DFT results

crystal  symmetry  method  remark  result
bismuth scandium fluoride (BiScF$_6$)  R$\bar{3}$  r²SCAN  -  magnetic moment per formula unit 0.00 μB
Cs2NaInBr6  Fm-3m  r2SCAN+rVV10  -  magnetic moment 0.00 μB per formula unit
intermetallic Re$_3$Fe$_3$Pt$_2$  Amm2  PBE  another spin order may be lower  net moment 3.53 μB/formula unit
Ag$_8$MgZn$_{15}$Al$_8$O$_{32}$  I$\bar{4}$  r2SCANh  -  magnetic moment 0.00 μB per formula unit
copper(II) hexafluorozirconate (CuZrF$_6$)  P$\bar{1}$  r²SCAN  -  total magnetic moment 0.00 μB/formula unit
ZnSnSbP  Cc  r2SCAN+rVV10  -  total spin moment 0.00 μB/formula unit
intermetallic Ba$_2$MgPd$_6$  Fm$\bar{3}$m  r²SCAN  -  magnetic moment per formula unit 0.00 μB
LiLaOSe  P4/nmm  r2SCANh  -  total spin moment 0.00 μB/formula unit